Calculated properties

- Ga2Ni (No. 139): DFT-r2SCAN superconducting gap 0.036 meV, London penetration depth 35 nm, coherence length 3600 nm, Sommerfeld coefficient with phonon enhancement 3.4 mJ/(K² mol of formula units), states of both spins at Fermi level 0.35 per eV per atom, plasma energy 6.7 eV
- hcp Er(10-11) deposited on D0a TaNi3(100): r2SCAN+rVV10 work of separation 3.74 J/m², shortest distance across 2.49 Å, contact potential -1.69 eV
- RuSbS (P21/c), As on S's site, in the growth that favours it most: r2SCAN with HSE06 band edges formation energy with Fermi level at valence band top (charge 0) 0.81 eV, formation energy with Fermi level at valence band top (charge -1) 0.89 eV
- SmRbS2 (No. 166): r2SCAN+rVV10 (remark: 4f levels left out) energy above hull 0.0 meV/atom, density 4.42 g/cm³
- Sc3Pt2Zn (P-3m1): DFT-r2SCAN interband ε2 (0.5 eV) 114, interband ε2 (0.75 eV) 50, interband ε2 (1 eV) 23, interband ε2 (1.25 eV) 13, interband ε2 (1.5 eV) 9.1, interband ε2 (2 eV) 6.1
- BaKI2Br (No. 63): r2SCAN+rVV10 formation energy -2.02 eV/atom
- LaHfZr4GeNbO16 (P21): DFT-r2SCAN calculated band gap 4.08 eV
- Pnnm OsAs2(010) on F-43m InP(110): r2SCAN+rVV10 with HSE06 band edges valence offset (film less substrate) -0.130 eV, conduction offset (film less substrate) -0.258 eV
- RuVAs (No. 216): DFT-r2SCAN largest longitudinal e 1.82 C/m², largest longitudinal d 12.7 pC/N, largest shear d 22.0 pC/N, size of hydrostatic d 0.0 pC/N, largest longitudinal g 29.3 mV m/N, largest thickness coupling k2 2.8 %
- GaMg2Ca (No. 129): DFT-r2SCAN field gradient Vzz (Ca) 1.31 ×10²¹ V/m², field gradient's asymmetry (Ca) 0.00, quadrupole coupling size (Ca) 1.30 MHz, highest NQR line (Ca) 0.278 MHz, field gradient Vzz (Ga) -1.97 ×10²¹ V/m², field gradient's asymmetry (Ga) 0.00
- TiAgLiF6 (No. 163): DFT-HSE06 calculated least direct gap 4.06 eV, calculated band gap with spin-orbit coupling 3.95 eV
- Zn2SiO4(1 0 0) surface (No. 121), outermost layer 2 O, subsurface Zn2Si: DFT-r2SCAN filled surface states above valence top 0.62 eV, tensile surface stress averaged over directions -0.9 N/m
- HfSr2O4 (No. 138): DFT-HSE06 calculated least direct gap 5.49 eV
- NiZnP2O7 (No. 2): r2SCAN+U electron density of states mass 19 m_e, effective density of conduction states at 300 K 2.2e+21 per cm³, distance to the next conduction band of its spin 0.00 eV, hole mass 6.1 m_e, hole density of states mass 6.7 m_e, effective density of valence states at 300 K 4.4e+20 per cm³
- ordered AgHg2CdInTe0.5S4.5 (No. 5): r2SCAN+rVV10 bulk modulus 54 GPa
- LaScTeO6 (P-31c): DFT-r2SCAN quadrupole coupling size (O) 6.29 MHz, highest NQR line (O) 1.88 MHz